at 0 K, r²SCAN run on HgKAsO4 (#43) finished: largest clamped electro-optic coefficient = 6.35 pm/V, maximum clamped n³r/ε (ε along the applied field) = 3.82 pm/V, clamped (n³r)_max = 46.8 pm/V
at 0 K, the Pockels tensor run on Cs3BO3 (#55) finished: largest clamped electro-optic coefficient = 0.00 pm/V, clamped n³r/ε in the optimal direction (ε parallel to the applied field) = 0.00 pm/V, maximum n³r (clamped) = 0.00 pm/V
at 0 K, r²SCAN run on brownmillerite In2Ba2O5 finished: largest clamped electro-optic coefficient = 2.58 pm/V, clamped (n³r)_max = 21.5 pm/V, maximum clamped n³r/ε (ε along the applied field) = 1.28 pm/V
at 0 K, r²SCAN run on VO2F (#33) finished: largest clamped electro-optic coefficient = 14.76 pm/V, maximum clamped n³r/ε (ε along the applied field) = 15.17 pm/V, clamped (n³r)_max = 120.7 pm/V
at 0 K, r²SCAN+rVV10 run on Cs2TeS2 (#44) finished: largest clamped electro-optic coefficient = 29.94 pm/V, maximum n³r (clamped) = 387.5 pm/V, clamped n³r/ε in the optimal direction (ε parallel to the applied field) = 36.17 pm/V
at 0 K, r²SCAN run on Al2PbO4 (#40) finished: largest clamped electro-optic coefficient = 6.52 pm/V, clamped (n³r)_max = 43.4 pm/V, maximum clamped n³r/ε (ε along the applied field) = 3.38 pm/V
at 0 K, r²SCAN run on Ag2Nb4O11 (Cc) finished: largest clamped electro-optic coefficient = 75.14 pm/V, clamped n³r/ε in the optimal direction (ε parallel to the applied field) = 9.39 pm/V, maximum n³r (clamped) = 1194.6 pm/V
at 0 K, r²SCAN run on K2TeSe2 (#44) finished: largest clamped electro-optic coefficient = 83.19 pm/V, clamped (n³r)_max = 2513.8 pm/V, maximum clamped n³r/ε (ε along the applied field) = 70.49 pm/V